DFT results

Within r²SCAN, Sc2VPO8 (space group I-4m2) is found to have a volume of the unit cell (Z = 2) of 268.4 Å³. Within PBEsol, ScGaAlN3 (space group Imm2) is found to have a volume of the unit cell (Z = 2) of 116.3 Å³.